Q: What does DFT-PBEsol give for TaV2B6 (space group R-3m)?
A: The formation energy from the elements is -0.7 eV per atom.

Task: estimate the DFT-PBE result for orthorhombic Ba2 Bi1 Nb1 O6 (space group Cmc21, orthorhombic).
Answer: net magnetic moment μ 0.0 Bohr magnetons per atom

Task: estimate the r²SCAN+rVV10 result for trigonal Br1 Ga1 La1 (space group P-3m1, trigonal).
Answer: density ρ 5.47 g/cm³, E_hull (compound itself excluded from the hull) -8 meV atom⁻¹, crystal binding energy relative to isolated atoms 4.42 eV per atom and total density of states (TDOS) at EF 0.13 per eV per atom

Task: estimate the r²SCAN+D4 result for orthorhombic Ge1 Te4 Th1 (space group Cmc21, orthorhombic).
Answer: electron effective mass m* 0.44 m₀

Task: estimate the Pollmann-Büttner model on r²SCAN+rVV10, with the ions' screening result for monoclinic In1 Li4 Na1 O4 (space group P2/m, monoclinic).
Answer: binding energy of the direct exciton including lattice screening 0.2055 eV and phonon-screened direct exciton radius 4.8 Å

Q: What does DFT-r2SCAN give for orthorhombic Cs1 Se3 Y1 Zn1 (space group Cmcm, orthorhombic)?
A: The highest Γ-point phonon frequency without LO–TO splitting is 238 cm⁻¹.

Q: What does DFT-r2SCAN give for LiIrGa2 (space group Fm-3m) (at 9 GPa)?
A: The electronic DOS in a window of about ±0.2 eV centered on the Fermi energy is 0.328 states/eV per atom and the mean Fermi velocity ⟨vF⟩ is 9.115 10⁵ m/s.

Task: estimate the DFT-PBEsol result for gamma titanium aluminide.
Answer: atomic volume 16 Å3/atom